Simulation summary

According to HSEsol, CaCoAuSiGe (space group Imm2) (1 + 1 superlattice) has a calculated bandgap energy of 0.00 eV.
According to HSE, monoclinic Cs₃U₂Ge₂O₁₁ (space group P2₁/c) has a calculated bandgap energy of 3.10 eV.
According to HSE12, a sheet of HfS2 (space group R-3m) (2 layers) has a calculated bandgap energy of 2.30 eV. When bulk HfS2 (C6) is measured, the band gap is 1.96 eV (indirect).
According to HSE, monoclinic Cs₂La₂PaS₆ (space group C2/m) has a calculated bandgap energy of 1.99 eV.
According to HSE, monoclinic RbPuBr₆ (space group C2/m) has a calculated bandgap energy of 1.04 eV.
At the HSE level, monoclinic Tl₂Ag(CO₃)₂ (space group C2/m) shows a calculated bandgap energy of 1.72 eV.
At the HSE level, orthorhombic Ta₂Nb₂AsN₃ (space group Pmm2) (+0.8% biaxial strain in the (001) plane) shows a calculated bandgap energy of 0.45 eV.
According to r²SCAN, LaGeSi (space group Imma) has a calculated bandgap energy of 0.00 eV.
At the r²SCAN level, Pr4MgNi (space group F-43m) (remark: 4f levels left out) shows a calculated bandgap energy of 0.00 eV.
According to r²SCAN, tetragonal K₂LiSbO₄ (space group I-4) has a calculated bandgap energy of 3.60 eV.
According to GGA-PBEsol, tetragonal Ca₂Mg₃La (space group P4/mmm) has a calculated bandgap energy of 0.00 eV.
According to HSE, triclinic dilithium diselenide (space group P-1) has a calculated bandgap energy of 1.52 eV.